Calculated properties

With MACE-MPA-0 (machine-learned potential), we obtain for BeZnTe2 (space group R3m) a unit cell volume (hexagonal axes, 12 atoms) of 315.1 Å³.
Calculations on Fe₂Ni₃Ag (space group No. 123) with PET-OMat-S (machine-learned potential) yield a cell volume (6 atoms) of 73.59 Å³.